Simulation summary

| compound | space group | functional | remark | result |
|---|---|---|---|---|
| Ta3Co5B2 | P4/mbm, No. 127 | r2SCAN | - | phonon contribution to the entropy (T = 50 K) 15 J/(mol K); phonon contribution to the entropy (T = 100 K) 68 J/(mol K); phonon contribution to the entropy (T = 200 K) 174 J/(mol K); phonon contribution to the entropy (T = 298 K) 254 J/(mol K); phonon contribution to the entropy (T = 600 K) 415 J/(mol K); phonon contribution to the entropy (T = 1000 K) 539 J/(mol K) |
| HfZr2Rh | Cmcm, No. 63 | r2SCAN | - | energy above the hull (EAH) 30 meV atom⁻¹; energy of cohesion 6.24 eV/atom; DOS(E_F) 0.98 per eV per atom; bare Sommerfeld coefficient 9.20 mJ/(mol K²); crystal density 9.36 g/cm3; ΔE_f with SOC -0.446 eV/atom |
| CuMgO2 | Cmmm, No. 65 | r2SCAN | - | energy above the hull (EAH) 132 meV atom⁻¹; energy of cohesion 4.56 eV/atom; DOS(E_F) 0.26 per eV per atom; bare Sommerfeld coefficient 2.48 mJ/(mol K²); crystal density 4.78 g/cm3 |
| Si0.24C0.52N0.14O0.1 glass (2.413 g/cm3) | - | r2SCAN+rVV10 | a learned potential made the glass | vibrational contribution to the entropy at room temperature 1.137 k_B per atom; zero point energy E_ZP 128 meV atom⁻¹ |